Simulation summary

1. Ba₂Sr₅I₁₂ (P3̄m1): r²SCAN unit cell volume 963.3 Å³, number of formula units Z 1
2. PbZrO₃ (Amm2): r²SCAN unit cell volume (Z = 2) 146.8 Å³
3. LaNb(PO₄)₂(SO₄) (Cc): r2SCAN+rVV10 unit cell volume 1064 Å³, number of atoms in the cell 68
4. Sc₄FeSe (Pnma): r²SCAN unit cell volume (24 atoms) 489.4 Å³
5. SnReS₂Se₂ (P3m1): PBE+D3(BJ) unit cell volume 125.4 Å³, number of atoms in the cell 6
6. CdMg₄O₅ (I4/mmm): r²SCAN unit cell volume 205.7 Å³, number of formula units Z 2, volume per atom 10.28 Å³
7. Pt₂AgCu (Fm3̄m): EAM (force field) unit cell volume (Z = 4) 230.3 Å³
8. SrNi2Ge2 (I4/mmm): r2SCAN+rVV10 unit cell volume 175.4 Å³, number of formula units Z 2, volume per atom 17.54 Å³